Simulation summary

Task: estimate the r²SCAN+rVV10 result for amorphous germanium-silicon-antimony-tellurium (36 at.% Ge, 17 at.% Si, 16 at.% Sb and 31 at.% Te) (remark: a learned potential made the glass; its conductivities tend to be high).
Answer: Cahill-Pohl minimum thermal conductivity at 300 K 0.37 W/(m K), Cahill-Pohl minimum thermal conductivity at high temperature 0.38 W/(m K), longitudinal speed of sound 3.06 km/s and transverse speed of sound 1.75 km/s

Task: estimate the r²SCAN+rVV10 result for amorphous In$_{24.2}$Zn$_{19.8}$O$_{56}$ (remark: a learned potential made the glass).
Answer: Cahill-Pohl minimum thermal conductivity at 300 K 0.88 W/(m K), Cahill-Pohl minimum thermal conductivity at high temperature 0.97 W/(m K), longitudinal speed of sound 4.81 km/s and transverse speed of sound 2.40 km/s

Task: estimate the r²SCAN+rVV10 result for amorphous germanium-antimony-selenium (20 at.% Ge, 27 at.% Sb and 53 at.% Se) (remark: a learned potential made the glass; its conductivities tend to be high).
Answer: Cahill-Pohl minimum thermal conductivity at 300 K 0.28 W/(m K), Cahill-Pohl minimum thermal conductivity at high temperature 0.28 W/(m K), longitudinal speed of sound 2.34 km/s and transverse speed of sound 1.27 km/s

Q: What does r²SCAN+rVV10 give for amorphous La$_{22}$Al$_{12}$Sr$_{7.5}$O$_{58.5}$ (remark: a learned potential made the glass)?
A: The Cahill-Pohl minimum thermal conductivity at 300 K is 0.77 W/(m K), the Cahill-Pohl minimum thermal conductivity at high temperature is 0.83 W/(m K), the longitudinal speed of sound is 4.72 km/s and the transverse speed of sound is 2.37 km/s.

Task: estimate the r²SCAN+rVV10 result for amorphous Al$_{21.9}$Hf$_{9.5}$Si$_{8.4}$O$_{43.4}$N$_{16.9}$ (remark: a learned potential made the glass).
Answer: Cahill-Pohl minimum thermal conductivity at 300 K 1.2 W/(m K), Cahill-Pohl minimum thermal conductivity at high temperature 1.4 W/(m K), longitudinal speed of sound 6.30 km/s and transverse speed of sound 3.45 km/s

Task: estimate the r²SCAN+rVV10 result for amorphous SiB$_{12.833}$C$_2$N$_{0.833}$ (mass density 1.938 g cm⁻³) (remark: a learned potential made the glass).
Answer: Cahill-Pohl minimum thermal conductivity at 300 K 1.7 W/(m K), Cahill-Pohl minimum thermal conductivity at high temperature 2.8 W/(m K), longitudinal speed of sound 10.6 km/s and transverse speed of sound 6.64 km/s

Task: estimate the r²SCAN+rVV10 result for amorphous silicon-tellurium-selenium (12 at.% Si, 80 at.% Te and 8 at.% Se) (remark: a learned potential made the glass; its conductivities tend to be high).
Answer: Cahill-Pohl minimum thermal conductivity at 300 K 0.23 W/(m K), Cahill-Pohl minimum thermal conductivity at high temperature 0.23 W/(m K), longitudinal speed of sound 2.17 km/s and transverse speed of sound 1.19 km/s

Task: estimate the r²SCAN+rVV10 result for amorphous silicon-arsenic-tellurium (23 at.% Si, 26 at.% As and 51 at.% Te) (remark: a learned potential made the glass; its conductivities tend to be high).
Answer: Cahill-Pohl minimum thermal conductivity at 300 K 0.26 W/(m K), Cahill-Pohl minimum thermal conductivity at high temperature 0.27 W/(m K), longitudinal speed of sound 2.31 km/s and transverse speed of sound 1.28 km/s